First-principles data

BaGaO(BO3) (P3, trigonal) by r2SCAN → hydrostatic piezoelectric charge coefficient 37.7 pC/N, minimum principal converse piezoelectric coefficient d with the field along the polar axis -6.6 pC/N, largest shear piezoelectric strain constant 46.7 pC/N, largest squared coupling factor of the thickness-shear mode 27.8 %